Mg2AgGaSe4 (I-42m)
functional: HSE06
cell volume: 412.2 Å³
number of formula units Z: 2

In4PBiSb2 (Pmm2)
functional: PET-OMat-S (machine-learned potential)
cell volume V (8 atoms): 277.3 Å³

PbZrO3 (lead zirconate) (R-3, rhombohedral)
functional: r2SCANh
volume of the unit cell (hexagonal axes): 530.4 Å³
number of formula units Z: 6

CsCl-type CuZr
functional: PBEsol
unit cell volume (Z = 1): 33.57 Å³

Pd2NiSn (P4/nmm, tetragonal)
functional: PBEsol
cell volume: 117.0 Å³
number of atoms in the cell: 8
volume per atom: 14.63 Å³

CuGaTi2S6 (R3, rhombohedral)
functional: PBEsol
unit cell volume (hexagonal axes, Z = 3): 515.9 Å³

CuAg3Zn2Ge2Se8 (C2, monoclinic)
functional: r2SCAN
unit-cell volume: 769.9 Å³
number of formula units Z: 2
volume per atom: 24.06 Å³

Rb3SbTe4 (I-43m)
functional: r2SCAN
unit cell volume (16 atoms): 694.7 Å³